## Al2GaInO6 in R3
GGA-PBEsol results
cell volume (hexagonal axes): 293.6 Å³
number of formula units Z: 3